DFT results

r2SCAN+rVV10 run on NiPSe₃ in C2/m, No. 12, temperature: 600 K finished: a-axis lattice thermal conductivity = 5.4 W/m-K, κ_lat (b axis) = 5.0 W/m-K, lattice thermal conductivity along the c axis = 1.2 W/m-K
r2SCAN+rVV10 run on Ba₂Bi₂Mn₂O in P6₃/mmc, No. 194, temperature: 300 K finished: a-axis lattice thermal conductivity = 3.7 W/m-K, κ_lat (b axis) = 3.7 W/m-K, lattice thermal conductivity along the c axis = 3.0 W/m-K
r2SCAN+U run on CoPt3O6 in Cmmm, at 300 K finished: a-axis lattice thermal conductivity = 27 W/m-K, κ_lat (b axis) = 22 W/m-K, lattice thermal conductivity along the c axis = 39 W/m-K
r2SCAN run on Al₂SSe₃Zn in P1, No. 1, temperature: 600 K finished: lattice thermal conductivity κL = 4.9 W/m-K, phonon thermal conductivity of the isotopically pure crystal = 5.0 W/m-K, phonon thermal conductivity for a grain size of 100 nm = 2.8 W/m-K, lattice heat diffusivity = 2.9 mm²/s, isochoric heat capacity per unit volume = 1.72 MJ/(m³ K), heat-capacity-weighted anharmonic linewidth-to-frequency ratio in percent = 2.3
r2SCAN run on orthorhombic CaHfO₃, temperature: 300 K finished: lattice thermal conductivity κL = 4.9 W/m-K, phonon thermal conductivity of the isotopically pure crystal = 4.9 W/m-K, phonon thermal conductivity for a grain size of 100 nm = 3.5 W/m-K, lattice heat diffusivity = 1.9 mm²/s, isochoric heat capacity per unit volume = 2.62 MJ/(m³ K), heat-capacity-weighted anharmonic linewidth-to-frequency ratio in percent = 2.3
r2SCAN run on CuO₁₄S₂Te₂Y₂ in P-1, No. 2, temperature: 300 K finished: a-axis lattice thermal conductivity = 2.8 W/m-K, κ_lat (b axis) = 1.9 W/m-K, lattice thermal conductivity along the c axis = 2.1 W/m-K
r2SCAN run on Ca₂K₃O₆Ru in C2/m, No. 12, temperature: 600 K finished: lattice thermal conductivity κL = 2.7 W/m-K, phonon thermal conductivity of the isotopically pure crystal = 2.7 W/m-K, phonon thermal conductivity for a grain size of 100 nm = 2.3 W/m-K, lattice heat diffusivity = 1.0 mm²/s, isochoric heat capacity per unit volume = 2.70 MJ/(m³ K), heat-capacity-weighted anharmonic linewidth-to-frequency ratio in percent = 4.1
r2SCAN run on La3UO6Cl3 in P63/m, at 300 K finished: a-axis lattice thermal conductivity = 1.1 W/m-K, κ_lat (b axis) = 1.1 W/m-K, lattice thermal conductivity along the c axis = 2.8 W/m-K
r2SCAN run on α-GaHO₂ in Pnma, No. 62, temperature: 600 K finished: a-axis lattice thermal conductivity = 4.1 W/m-K, κ_lat (b axis) = 8.0 W/m-K, lattice thermal conductivity along the c axis = 4.7 W/m-K
r2SCAN run on O₂SSr₂TeZn₂ in P3m1, No. 156, temperature: 300 K finished: lattice thermal conductivity κL = 3.4 W/m-K, phonon thermal conductivity of the isotopically pure crystal = 3.4 W/m-K, phonon thermal conductivity for a grain size of 100 nm = 2.4 W/m-K, lattice heat diffusivity = 1.9 mm²/s, isochoric heat capacity per unit volume = 1.76 MJ/(m³ K), heat-capacity-weighted anharmonic linewidth-to-frequency ratio in percent = 2.2
r2SCAN run on calcium ferrite-type Al₂MgO₄, temperature: 600 K finished: lattice thermal conductivity κL = 5.3 W/m-K, phonon thermal conductivity of the isotopically pure crystal = 5.3 W/m-K, phonon thermal conductivity for a grain size of 100 nm = 4.9 W/m-K, lattice heat diffusivity = 1.2 mm²/s, isochoric heat capacity per unit volume = 4.33 MJ/(m³ K), heat-capacity-weighted anharmonic linewidth-to-frequency ratio in percent = 4.1
r2SCAN run on EuBi2O4Cl in P4/mmm, at 600 K finished: a-axis lattice thermal conductivity = 4.8 W/m-K, κ_lat (b axis) = 4.8 W/m-K, lattice thermal conductivity along the c axis = 0.71 W/m-K
r2SCAN+rVV10 run on Se₅SnSr₄ in I4, No. 79, temperature: 600 K finished: a-axis lattice thermal conductivity = 1.5 W/m-K, κ_lat (b axis) = 1.5 W/m-K, lattice thermal conductivity along the c axis = 1.5 W/m-K
r2SCAN+rVV10 run on BaCa₂Se₃ in P-3m1, No. 164, temperature: 600 K finished: lattice thermal conductivity κL = 2.4 W/m-K, phonon thermal conductivity of the isotopically pure crystal = 2.4 W/m-K, phonon thermal conductivity for a grain size of 100 nm = 1.9 W/m-K, lattice heat diffusivity = 1.7 mm²/s, isochoric heat capacity per unit volume = 1.42 MJ/(m³ K), heat-capacity-weighted anharmonic linewidth-to-frequency ratio in percent = 2.8
r2SCAN+rVV10 run on CrSbSe₃ in Pnma, No. 62, temperature: 600 K finished: a-axis lattice thermal conductivity = 0.72 W/m-K, κ_lat (b axis) = 2.1 W/m-K, lattice thermal conductivity along the c axis = 0.51 W/m-K
r2SCAN run on Cr5Ge3 in I4/mcm, at 300 K (remark: metallic, and in good metals electrons carry most of the heat; the lattice part leaves out scattering by electrons, so may be too high) finished: lattice thermal conductivity κL = 2.7 W/m-K, phonon thermal conductivity of the isotopically pure crystal = 2.7 W/m-K, phonon thermal conductivity for a grain size of 100 nm = 2.3 W/m-K, lattice heat diffusivity = 1.0 mm²/s, isochoric heat capacity per unit volume = 2.66 MJ/(m³ K), heat-capacity-weighted anharmonic linewidth-to-frequency ratio in percent = 2.6